Calculations on Mn₂Cm₂O₇ [Fd-3m, #227] with r2SCAN+U yield a calculated SOC-corrected band gap of 0.00 eV.

With DFT (r2SCAN), we obtain for CrMnFe₂ [P4mm, #99] a real dielectric function ε_1(633 nm) of 1.1 and an imaginary part of the dielectric function at 633 nm of 25.

Calculations on ZrPdGa5 [P4/mmm] with DFT (r2SCAN) yield a Pd NQCC (absolute value) of 4.16 MHz and a frequency of the uppermost Pd NQR line of 1.25 MHz.

With Eliashberg theory (on r2SCAN's linear response, with PBEsol's spin-orbit correction), we obtain for Nb₅W₃ [P4/mmm, #123] a Sommerfeld constant from r2SCAN with any spin-orbit coupling correction included of 24.71 mJ/(mol K²), an anisotropic Eliashberg Tc with the r2SCAN functional (incl. SOC correction, if any) of 2.2 K, a λ_e-ph of 0.56, an isotropic Migdal–Eliashberg critical temperature of 1.8 K, a clean-limit λ_L (r2SCAN, SOC-corrected where applicable) of 35 nm and a coherence length ξ of the defect-free superconductor from r2SCAN, with any correction for spin-orbit interaction of 307 nm.

Calculations on Cu₄VO₅ [P1, #1] with DFT (r2SCAN) yield a ΔE_f of -1.24 eV per atom.

With DFT (r2SCAN), we obtain for the 193Ir Mössbauer effect in YZr₄Ir₅ [P4/mmm, #123] an average isomer shift relative to Ir metal of 1.45 mm/s.

With DFT (r2SCAN), we obtain for Ti5FeRh6 [Immm] an ω_p of 3.23 eV, a v_F,rms of 3.12 ×10⁵ m/s, a figure of merit ρ_0λ of 16.7 ×10⁻¹⁶ Ω m², a plasma frequency along the direction where it is lowest of 2.65 eV, a largest principal value of ω_p of 3.90 eV and an electrical resistivity times electron mean free path (ρ·λ) for transport along the best axis of 11.0 ×10⁻¹⁶ Ω m².

With DFT (r2SCAN), we obtain for SrReF6 [R-3] a ΔE_f of -3.06 eV per atom.

Calculations on GaGeBr₅ [Cc, #9] with r2SCAN+rVV10 yield a hole effective mass along a direction 4° from [10−1] of 0.52 m0, a hole effective mass along a direction 10° from [101] of 1.0 m0 and a b-axis hole mass m_h,b of 9.3 m0.

Calculations on RbLuMgSe3 [Cmcm] with hybrid DFT (HSE06) yield a calculated VBM–CBM gap of 3.35 eV.

With DFT (r2SCAN), we obtain for Li2NbH6 [P-62m] a ΔE_f of -0.29 eV per atom.

With r2SCANh, we obtain for CsTe₄ [P2₁/c, #14] a calculated E_g^dir of 1.14 eV, a calculated SOC-corrected band gap of 1.01 eV, a theoretical density of 5.02 g cm⁻³ and an E_compound − E_competing phases of -6 meV/atom.

Calculations on MnFe7(PO4)8 [Pm] with r2SCAN+U shifted to the HSE06 gap yield a n_∞ of 1.84, a high-frequency dielectric constant of 3.38, an index of refraction at 589 nm of 1.89, a long-wavelength birefringence of 0.061, a birefringence at 589 nm of 0.067 and an Abbe number V_d of 20.

Calculations on RbNaLaBr5 [C2/c] with r2SCAN+rVV10 shifted to the HSE06 gap yield a direct absorption edge (α = 1 μm⁻¹) of 5.34 eV, a calculated excess of the optical onset over the energy gap of 0.06 eV, a direct absorption edge (α = 10 μm⁻¹) of 5.55 eV, an optical absorption coefficient for vertical transitions at a wavelength of 589 nm of 0.00 per μm and an ideal solar cell efficiency for a 0.5 μm thick absorber with direct absorption only of 0.0 %.

Calculations on RbSc2InS4 [P-6m2] with DFT (r2SCAN) yield a m*_DOS (electrons) of 2.2 m0, an effective DOS N_c (T = 300 K) of 8.4e+19 per cm³, an energy separation to the next conduction band of 0.06 eV, a hole effective mass of 0.83 m0, a hole density-of-states effective mass of 1.4 m0 and an effective density of states at the valence band edge at 300 K of 4.2e+19 per cm³.

Calculations on MgMnCm₂O₆ [P2₁/c, #14] with r2SCAN+U yield a total magnetization of 0.00 μB per formula unit.

Calculations on NiGeS [Pca2₁, #29] with DFT (r2SCAN) yield a conduction-band effective mass of 0.91 m0.

With DFT (r2SCAN), we obtain for Li5NbO5 [C2/c] a m* of holes at 4° from the normal to (100) of 1.5 m0 and a hole effective mass m_h* at 4° from [001] of 6.3 m0.

Calculations on the 193Ir Mössbauer effect in TaIrB₃ [Cmcm, #63] with DFT (r2SCAN) yield a δ(Ir) relative to metallic Ir of -1.07 mm/s.

Calculations on Mg on the Al site (Mg_{Al}) in Al₂MoO₆ [P4₂/mnm, #136] with r2SCAN with HSE06 band edges (remark: further charges may be stable) yield a (-/0) level relative to the valence band maximum of 0.46 eV and a (-/0) level's depth below the conduction band minimum of 1.75 eV.

Calculations on Sr₂Pd₃Al₉ [C2/c, #15] with DFT (r2SCAN) yield a cell volume per atom of 18.0 Å^3/atom.

Calculations on Lu₂TiO₅ [Pnma, #62] with DFT (r2SCAN) yield a √⟨u²⟩ per Cartesian component for Lu at 0 K of 0.029 Å, a √⟨u²⟩ per Cartesian component for Ti at 0 K of 0.036 Å and a √⟨u²⟩ per Cartesian component for O at 0 K of 0.054 Å.

With DFT (r2SCAN), we obtain for AgSn₅ [Cmmm, #65] an EFG V_zz (Ag) of -1.35 ×10²¹ V/m² and a silver electric field gradient (EFG) asymmetry parameter of 0.19.

Calculations on holes in Cs2HgO2 [I4/mmm] with HSE06+SOC yield a maximum power factor per unit relaxation time (PF/τ) at 300 K of 25 ×10¹⁰ W/(m K² s), a maximum power factor per unit relaxation time (PF/τ) at 600 K of 51 ×10¹⁰ W/(m K² s) and a maximum power factor per unit relaxation time (PF/τ) at 900 K of 62 ×10¹⁰ W/(m K² s).

With DFT (r2SCAN), we obtain for V₂CoAl [I4/mmm, #139] a real dielectric function ε_1(633 nm) of 10 and an imaginary part of the dielectric function at 633 nm of 31.

With r2SCAN+rVV10 with HSE06 band edges, we obtain for monolayer WSi₂N₄ stacked on monolayer MoTe₂ a conduction band step from MoTe₂ to WSi₂N₄ of 0.706 eV.

Calculations on La₂BiS [R-3m, #166] with r2SCAN+rVV10 yield a σ_abs/V for a small spherical nanoparticle in water at λ = 400–700 nm of 13 μm²/μm³ and a σ_abs/V for a small spherical nanoparticle in water at λ = 700–1350 nm of 11 μm²/μm³.

With DFT (r2SCAN), we obtain for Ce₂PuO₆ [P-3m1, #164] a net magnetization of 0.44 μB/atom.

With r2SCAN+rVV10, we obtain for NH₄AlI₄ [I4₁/a, #88] an EFG V_zz (N) of -0.116 ×10²¹ V/m², a nitrogen electric field gradient (EFG) asymmetry parameter of 0.00, a N NQCC (absolute value) of 0.057 MHz, a frequency of the uppermost N NQR line of 0.043 MHz, an EFG V_zz (H) of 3.00 ×10²¹ V/m² and a hydrogen electric field gradient (EFG) asymmetry parameter of 0.01.

Calculations on SnF₂ [Cc, #9] with r2SCAN+rVV10 yield a shortest Sn–F bond length of 2.09 Å.

With DFT-LDA, we obtain for LaSn₃ (02-21) [R-3m, #166] an electron work function of 3.89 eV.

With r2SCAN+U+rVV10, we obtain for CsCuCoBr5 [P-1] a convex hull distance ΔE_hull of 46 meV/atom and a theoretical density of 4.63 g cm⁻³.